Computed values

We ran r2SCAN on Li2AlO(BO3) [P21/c] (at 300 K) and found that its a-axis phonon thermal conductivity κph is 6.2 W m-1 K-1, its phonon thermal conductivity along b is 9.8 W m-1 K-1 and its c-axis lattice thermal conductivity is 7.3 W m-1 K-1.

We ran r²SCAN+rVV10 on monoclinic CsRbMgBr₄ [P2₁/m] and found that its electric field gradient Vzz at Cs is 2.33 ×10²¹ V/m², its EFG asymmetry (Cs) is 0.93, its Cs quadrupolar coupling magnitude is 0.193 MHz, its maximum cesium nuclear quadrupole resonance (NQR) frequency is 0.038 MHz, its electric field gradient Vzz at Rb is -3.13 ×10²¹ V/m² and its EFG asymmetry (Rb) is 0.54.